## tin tantalum oxide Sn2Ta2O7 (Cc)
r2SCAN meta-GGA results
calculated least direct gap: 1.90 eV

## trimanganese dinitride (I4/mmm)
DFT (PBE) results
density: 6.55 g/cm³
energy above competing phases: 19 meV/atom
cohesive energy: 4.72 eV/atom
states at Fermi level: 0.58 per eV per atom